First-principles data

Within r2SCAN+rVV10, CaNi$_{4}$O$_{6}$ (space group Cmcm, orthorhombic) is found to have a visible light transmittance of a film 10 nm thick of 53 %, a plasmonic FOM (−Re ε/Im ε) at 633 nm of 0.00, a reflectance at 633 nm of 27 % and a polarization contrast in reflectance at 633 nm of 5 points.